| Compound | Space group | Functional | E above hull [meV atom⁻¹] | Cohesion energy [eV per atom] | Crystallographic density D_x [g cm⁻³] | Formation energy per atom including spin-orbit coupling [eV per atom] |
|---|---|---|---|---|---|---|
| C4H6AgF6N2Sb | P21/c | r2SCAN+rVV10 | 222 | 4.23 | 2.94 | -0.944 |